## layered perovskite Ti₃Ag₂La₂O₁₀
DFT (r2SCAN) results
unit cell volume: 424.3 Å³
number of formula units Z: 2

## CuPt₂SrSi₂ (space group P3̄m1, no. 164)
DFT (r2SCAN) results
unit cell volume (6 atoms): 109.0 Å³